Al migration by the interstitial mechanism in AlWO4 (space group C2/m) (charge: 3, path: the easiest) was studied in HSE06 on a learned potential's paths, where its migration barrier equals 0.50 eV.
Bromine interstitial migration in ZnO (zinc oxide) (-1 charge state) was studied in RPA+ on HSE06's orbitals (remark: this method missed its lab check), where its migration barrier (in all three dimensions) equals 0.86 eV.
Boron interstitial migration in 4H-SiC (+3 charge state) was studied in DFT (r2SCAN) (remark: this method missed its lab check), where its migration barrier (within the (0 0 1) plane) equals 1.39 eV.
Within hybrid DFT (HSE06), magnesium interstitial migration in zinc-blende BN (+2 charge state) (remark: this method missed its lab check) is found to have a migration barrier (in all three dimensions) of 1.30 eV.
Nickel interstitial migration in ordered zinc-blende InGaAs2 (space group P-4m2) (neutral) was studied in DFT (r2SCAN), where its migration barrier (in all three dimensions) equals 0.53 eV.
Within hybrid DFT (HSE06), phosphorus interstitial migration in β-Ga2O3 (+5 charge state) (remark: In r2SCAN a form with the displaced host atom further from the guest, or the host further rearranged, lies up to 0.2 eV below the lowest compact form; this method missed its lab check) is found to have a migration barrier (along [0 1 0]) of 2.34 eV.
Within DFT (r2SCAN), sodium interstitial migration in zinc-blende ZnS (space group F-43m) (+1 charge state) is found to have a migration barrier (in all three dimensions) of 0.98 eV.
Within HSE06 on a learned potential's paths, V_Cu migration in chalcopyrite CuInS2 (space group I-42d) (ion charge: 1, path: the easiest) is found to have a migration barrier of 1.14 eV.
Within r2SCAN on a learned potential's paths, V_Ba migration in Ba2Ta6O15(TeO3)2 (space group C2/m) (ion charge: 2, path: the easiest) is found to have a migration barrier of 2.79 eV.
Sb migration by the interstitial mechanism in ZnSe (space group F-43m) (zinc-blende, charge +3) was studied in hybrid DFT (HSE06), where its migration barrier (in all three dimensions) equals 0.32 eV.
Within DFT (r2SCAN), titanium interstitial migration in rhombohedral YOF (space group R-3m) (+2 charge state, unpaired electrons: 2) (remark: 1 of the search's elastic bands or relaxations gave no result, which could hide a lower path; r2SCAN's barrier changed by +0.44 eV from the smaller supercell to the larger, so it may not be converged in the cell's size; In r2SCAN the search met a form with two or more host atoms on other elements' sites, 3.8 eV under the path's top) is found to have a migration barrier (within the (0 0 1) plane) of 4.56 eV and a upper bound on the migration barrier (in all three dimensions) of 4.64 eV.
Within hybrid DFT (HSE06), magnesium interstitial migration in tetragonal SrTiO3 (space group I4/mcm) (+2 charge state) is found to have a migration barrier (in all three dimensions) of 0.64 eV.